DFT results

Formula & Theory & Remark & Density [g/cc] \\
\hline
amorphous Ge40Si27Se33 & r²SCAN+rVV10 & a learned potential made the glass & 4.23 \\